DFT results

According to DFT (r2SCAN), Zr₂CuAu (P4mm) has an interband ε2 (3 eV) of 16 and an interband ε2 (5 eV) of 9.0.
According to DFT (r2SCAN), platinum monogermanide (PtGe) (P6₃/mmc) has an interband ε2 (0.5 eV) of 15, an interband ε2 (0.75 eV) of 17, an interband ε2 (1 eV) of 15, an interband ε2 (1.25 eV) of 15, an interband ε2 (1.5 eV) of 19 and an interband ε2 (2 eV) of 15.
According to DFT (r2SCAN), La₅Ga₅Al₂ (C2/m) has an interband ε2 (3 eV) of 11 and an interband ε2 (5 eV) of 8.4.
According to DFT (r2SCAN), Pd₇CuAg₄ (P3̄m1) has an interband ε2 (3 eV) of 9.6 and an interband ε2 (5 eV) of 4.9.
At the DFT (r2SCAN) level, La₂MgZn₃ (P3̄m1) shows an interband ε2 (0.5 eV) of 97, an interband ε2 (0.75 eV) of 57, an interband ε2 (1 eV) of 41, an interband ε2 (1.25 eV) of 37, an interband ε2 (1.5 eV) of 31 and an interband ε2 (2 eV) of 21.
According to r²SCAN+rVV10, KTi3Bi5 (P6/mmm) has an interband ε2 (0.5 eV) of 32, an interband ε2 (0.75 eV) of 15, an interband ε2 (1 eV) of 12, an interband ε2 (1.25 eV) of 20, an interband ε2 (1.5 eV) of 12 and an interband ε2 (2 eV) of 8.1.
At the DFT (r2SCAN) level, Sr₂Pd₄Bi₃As (P4̄m2) shows an interband ε2 (3 eV) of 7.3 and an interband ε2 (5 eV) of 7.3.
According to DFT (r2SCAN), Au₂Zn₄Sn (P4₂/mnm) has an interband ε2 (3 eV) of 11 and an interband ε2 (5 eV) of 3.4.